Se2TeY2 (Immm) by a model fitted to full electron-phonon transport (PBEsol, on bands fitted to HSE06's) (remark: not converged) -> n-type PF_max (averaged over directions, model fitted to full electron-phonon matrix elements) 4.2 μW/(cm K²)
GaGeO3 (P-31m) by a model fitted to full electron-phonon transport (PBEsol, on bands fitted to HSE06's) -> n-type PF_max (averaged over directions, model fitted to full electron-phonon matrix elements) 4.1 μW/(cm K²)
AlInN2 (Pmc2_1) by a model fitted to full electron-phonon transport (PBEsol, on bands fitted to HSE06's) -> n-type PF_max (averaged over directions, model fitted to full electron-phonon matrix elements) 10 μW/(cm K²)
3R-zirconium dichloride by a model fitted to full electron-phonon transport (PBEsol, on bands fitted to HSE06's, with spin-orbit coupling) -> n-type PF_max (averaged over directions, model fitted to full electron-phonon matrix elements) 20 μW/(cm K²)